Calculated properties

crystalline NbAlN2 on amorphous Al2O3 with 4.5 O/nm² between them was studied in r²SCAN (remark: a learned potential made the glass; this method failed its lab check), where its EWF equals 4.581 eV. HfNi on amorphous Al2O3 was studied in r²SCAN (remark: a learned potential made the glass; this method failed a lab check: effective work function on HfO₂), where its EWF equals 3.805 eV. crystalline Nb3HfC4 on amorphous HfO2 with 7 O/nm² between them was studied in r²SCAN (remark: a learned potential made the glass; this method failed its lab check), where its EWF equals 3.962 eV. the Ca–amorphous Al2O3 interface was studied in r²SCAN (remark: a learned potential made the glass; this method failed a lab check: effective work function on HfO₂), where its EWF equals 3.26 eV. Within r²SCAN, the PbPd–amorphous ZrO2 interface (remark: a learned potential made the glass; this method failed a lab check: effective work function on HfO₂) is found to have an EWF of 4.20 eV.